Crystal  Space group  Case  Functional  Maximum first-shell bond length around barium [Å]  ΔV/V [%]
BaSi₆N₈O  Imm2  at 9 GPa  r2SCAN  2.778  -4.598